Ga$_{2}$AlB$_{2}$P$_{5}$ (No. 44) was studied in HSE06, where its mean distance from Ga to its 4 nearest neighbours equals 2.320 Å.